DFT results

| Compound | Symmetry | Theory | Result |
|---|---|---|---|
| tetragonal Ca5S4Se | #139 | r²SCAN | unit cell volume (20 atoms) 476.4 Å³; volume per atom 23.82 Å³ |
| tetragonal tantalum tungsten antimonide (Ta2WSb) | #131 | r²SCAN+rVV10 | unit cell volume 140.0 Å³; number of atoms in the cell 8 |
| orthorhombic barium silver oxide (Ba2Ag4O3) | #65 | r²SCAN | cell volume 717.5 Å³; number of atoms in the cell 36 |
| tetragonal silver silicide (Ag4Si) | #121 | HSE | conventional cell volume (Z = 2) 183.9 Å³ |